DFT results

Hf$_3$Pt$_{12}$Au in P4/mmm, tetragonal by r2SCAN -> reflectance at 450 nm 57 %, reflectance at 550 nm 60 %, reflectance at 633 nm 59 %, reflectance at 650 nm 59 %
P4/mmm NbIr(101) on R-3c Al2O3(0001) by r2SCAN+rVV10 -> shortest distance across the interface 2.22 Å, interface dipole 0.75 eV
Sc$_{11}$Nb$_3$O$_{24}$ in P1, triclinic, F atom occupying an O lattice site (FO), Wyckoff position 1a at (0.52, 0.74, 0.28), chemical potentials most favourable to the defect by r2SCAN with HSE06 band edges (remark: further charges may be stable) -> formation energy in the +1 charge state with the Fermi level at the valence band maximum -3.42 eV
C$_2$PN$_3$Cl$_4$ in Cmcm, orthorhombic by r2SCAN + SOC -> spin splitting of the valence band 0.00 meV, valence-band spin-splitting constant 0.00 eV Å, spin splitting of the conduction band 0.00 meV, conduction-band spin-splitting coefficient α 0.00 eV Å
L12 ScPd$_3$ by r2SCAN -> bulk modulus 159 GPa
TmHfN$_2$ in R$\bar{3}$m, rhombohedral, (10$\bar{1}$7) surface plane by PBEsol -> work function Φ 2.62 eV
LiSrLa$_7$Co$_2$O$_{16}$ in P1, triclinic by r2SCAN+U -> 2p orbital population per O atom (occupied states) 4.8, oxygen 2p band centre (filled states only, valence band top at zero) -1.97 eV
Zr$_5$TiN$_6$ in C2/m, monoclinic by r2SCAN -> ρλ figure of merit along the worst transport axis 7.96 ×10⁻¹⁶ Ω m²
Na2ZnS2 in Ibam by r2SCAN -> m$_e$* along c 0.27 m_0, electron effective mass along the a axis 0.28 m_0, m$_e$* along b 0.30 m_0
orthorhombic antiperovskite Ca$_3$GeO in Pnma, orthorhombic by r2SCAN + SOC (remark: The undoped crystal's own electrons and holes change the coefficient by 10 μV/K or more up to 10¹⁸ per cm³ at 600 K and up to 10¹⁹ at 900 K, and the second set's often at heavier doping and lower temperature too. Those values hang on the gap, and on giving electrons and holes the same relaxation time. r2SCAN usually makes a gap too narrow. HSE06 gives these bands a gap of 0.65 eV) -> intrinsic c-axis thermopower at 600 K 19 μV/K, intrinsic c-axis thermopower at 900 K 33 μV/K
Zr$_3$MoRh$_2$ in P$\bar{3}$m1, trigonal by r2SCAN -> volume-specific absorption cross-section σ$_{abs}$/V of a small sphere in H₂O (400–700 nm) 11 μm²/μm³, volume-specific absorption cross-section σ$_{abs}$/V of a small sphere in H₂O (700–1350 nm) 3.8 μm²/μm³
K$_2$Sc$_6$Te$_9$ in P$\bar{3}$m1, trigonal, (10$\bar{1}$0) surface plane by r2SCAN+rVV10 -> E$_{vac}$ − E$_{VBM}$ 4.11 eV
FeNbTe$_3$ in P2$_1$/m, monoclinic by r2SCAN+rVV10 -> crystal density 6.59 g/cm^3, ΔE vs. competing phases 6 meV atom⁻¹, cohesive energy 4.21 eV/atom
TiO$_2$ (titanium dioxide) in Pnma, orthorhombic by r2SCAN -> ΔE$_{hull}$ 39 meV atom⁻¹, cohesive energy 6.74 eV/atom, crystal density 4.08 g/cm^3; vs expt.: TiO2 (phase not stated): cohesive energy = 1913 kJ/mol (enthalpy of atomisation at 298.15 K); TiO2 (tetragonal 4/mmm): density = 4250 kg/m³, or 4.25 g/cm³ (single crystal)
Ta$_4$CoCuAl$_4$ in Amm2, orthorhombic by r2SCAN (remark: without LO-TO splitting) -> highest phonon wavenumber at q = 0 (without LO–TO splitting) 350 cm-1
Zr4SeS in C2/m by PET-OMAD-S (machine-learned potential) -> bulk modulus 107 GPa
BaCoSiO$_6$ in P312, trigonal by SevenNet-l3i5 (machine-learned potential) (remark: not the ground state) -> lowest zone-center optical phonon frequency (negative if imaginary) 83.68 cm-1
SrAgGa$_2$Si in Imm2, orthorhombic by r2SCAN -> stiffness matrix element C$_{44}$ 38.0 GPa, stiffness matrix element C$_{55}$ 49.1 GPa, stiffness matrix element C$_{66}$ 34.9 GPa
HfZrO$_4$ (HZO) in Pc, monoclinic, Al–W complex (AlHf–WHf), ordered arrangement of the alloy atoms by r2SCAN (remark: some electrons of Al_Hf–W_Hf(-4) may be the host's own; Al_Hf–W_Hf(-4) may not be converged; some electrons of W_Hf(-3) may be the host's own) -> pair binding energy ((Al$_{\mathrm{Hf}}$–W$_{\mathrm{Hf}}$)$^{4-}$ from Al$_{\mathrm{Hf}}^{-}$ + W$_{\mathrm{Hf}}^{3-}$, energy released on pairing) -0.18 eV
La$_2$MoO$_6$ in C2/c, monoclinic by r2SCAN -> stiffness matrix element C$_{46}$ 7.4 GPa
In0.5La0.5Te in Fm-3m, random alloy by r2SCAN+rVV10 -> mixing energy -59.2 meV atom⁻¹, enthalpic interaction parameter -0.474 eV per shared site, crystal density 5.87 g/cm^3, deviation from Vegard's law, (V − V$_{Vegard}$)/V$_{Vegard}$ 13.7 %
Ag6AlSb in P4/mmm by r2SCAN -> DOS at E$_F$ with SOC 0.27 per eV per atom
MnV$_2$Se$_4$S$_2$ in R3m, rhombohedral, at a temperature of 600 K by r2SCAN+rVV10 (remark: metallic, and in good metals electrons carry most of the heat; the lattice part leaves out scattering by electrons, so may be too high) -> phonon thermal conductivity (κ$_{ph}$) 10 W m-1 K-1, lattice thermal conductivity without isotope scattering 10 W m-1 K-1, lattice thermal conductivity at a grain size of 100 nm 7.1 W m-1 K-1, lattice thermal diffusivity 4.9 mm²/s, volumetric specific heat at constant volume 2.05 MJ/(m³ K), heat-capacity-weighted anharmonic linewidth (% of frequency) 1.9
C5H13Cl3N2Zn in P21 by r2SCAN+rVV10 -> electron effective mass along an axis tilted 6 degrees from [10$\bar{1}$] 1.0 m_0, m$_e$* along b 1.2 m_0, electron effective mass along an axis tilted 14 degrees from [101] 1.3 m_0